First-principles data

Q: What does r2SCAN+rVV10 give for CsSm2CuS4 (Cmcm)?
A: The CBM effective mass is 0.62 m₀.

Task: estimate the r2SCAN+rVV10 shifted to the HSE06 gap result for K$_{3}$Sb$_{2}$Cl$_{9}$ (P$\bar{3}$m1).
Answer: direct absorption edge (α = 1 μm⁻¹) 2.92 eV, calculated absorption onset energy minus bandgap 0.16 eV, direct absorption edge (α = 10 μm⁻¹) 3.13 eV, coefficient of direct absorption for 589 nm light 0.00 per μm and ideal solar cell efficiency η (thickness L = 0.5 μm, direct absorption) 5.1 %

Q: What does r2SCAN+rVV10 give for C$_{3}$H$_{6}$N$_{8}$O$_{3}$ (P2$_{1}$/c)?
A: The carbon 2p occupation number per atom is 2.1, the occupied C 2p band center relative to the valence band maximum is -5.76 eV, the hydrogen 1s occupation number per atom is 0.4, the occupied H 1s band center relative to the valence band maximum is -7.91 eV, the oxygen 2p occupation number per atom is 4.3 and the occupied O 2p band center relative to the valence band maximum is -4.42 eV.

Q: What does r2SCAN meta-GGA give for W$_{5}$Mo$_{7}$ (P2/m)?
A: The smallest molybdenum–molybdenum separation d$_{min}$ is 2.73 Å, the nearest-neighbour bond length d(W–Mo) is 2.73 Å and the smallest tungsten–tungsten separation d$_{min}$ is 2.74 Å.